Ac1 Cs1 Os4 P4 in P4/mmm by DFT (PBE) → unit cell volume (10 atoms) 213.4 Å³, volume per atom 21.34 Å³
Li1 O4 V2 in Imma by PBE+U → unit cell volume (28 atoms) 294.6 Å³
Be5 Cd1 Se6 in P4̄m2 by HSE06 hybrid DFT → cell volume V (12 atoms) 224.8 Å³
Gd2 P4 Y3 in C2/m by r2SCAN meta-GGA → cell volume V 453.2 Å³, number of atoms in the cell 18
Ba3SrIn4N4 in I4mm by DFT (PBEsol) → unit-cell volume 537.8 Å³, number of formula units Z 2
PbTi4O9 in C2 by r²SCAN+rVV10 → volume of the unit cell 378.4 Å³, number of atoms in the cell 28
As3 Ga2 In1 in I4̄m2 by GFN1-xTB (tight binding) → volume of the conventional unit cell 294.3 Å³, number of formula units Z 2
Pd1 Sb1 Sr1 in P6̄m2 by HSE06 hybrid DFT → cell volume V (3 atoms) 82.60 Å³
Pd1 Si3 Y4 in Pmm2 by r2SCAN meta-GGA → unit cell volume 177.9 Å³, number of atoms in the cell 8, volume per atom 22.24 Å³
TbScO3 in Pnma by AM05 → unit-cell volume 243.2 Å³, number of atoms in the cell 20
calcium hydride in Fm3̄m by r2SCAN meta-GGA → cell volume V (Z = 4) 159.3 Å³, volume per atom 13.28 Å³
Ga6 O12 Sr4 Te1 in I4̄3m by LC-ωPBE → conventional cell volume 884.1 Å³, number of atoms in the cell 46